SevenNet-0 (machine-learned potential) run on baddeleyite-type lutetium oxide fluoride finished: cell volume per atom = 13 Å³/atom
PBEsol run on RuNbCN (space group Amm2) (remark: without LO-TO splitting) finished: ω_max(Γ) = 693 cm^-1
r²SCAN with HSE06 band edges run on BaY4Si5O17 (space group P21/m), Y-site Mg, Wyckoff 4f, x = 0.35, y = 0.66, z = 0.02 finished: number of singly occupied orbitals in the 0 charge state = 1, number of singly occupied orbitals in the -1 charge state = 0.00
r2SCAN run on copper(II) molybdate-III, Mo-site Li, site fraction 1/4 (remark: not the ground state) finished: M_tot per cell = 3 μB, maximum atom-resolved spin moment = 0.987 μB
r²SCAN + SOC run on ZnGa2SiAs4 (space group I-42m) finished: VB split-off energy = 0.30 eV, valence-band spin splitting Δ_v = 1 meV, valence-band linear Rashba/Dresselhaus spin-splitting coefficient = 0.15 eV Å, spin-splitting energy ΔE (CB) = 0.00 meV
r²SCAN+rVV10 run on ScPt3 (110) [Pm-3m] on top of Hf5Al3N (10-10) [P63/mcm] finished: work of interfacial separation = 4.92 J/m^2, shortest nearest-neighbour distance across the interface = 2.43 Å, contact potential across the interface = 0.11 eV
r²SCANh run on Zn2I5Cl (space group Pmma) finished: ε_∞ = 3.80, lowest zone-center optical phonon frequency = -6 cm^-1, maximum phonon frequency ω_max at Γ (with NAC) = 301 cm^-1
HSE06 run on RbTlF2 (space group Amm2), 3 + 3 superlattice finished: computed energy gap = 2.6 eV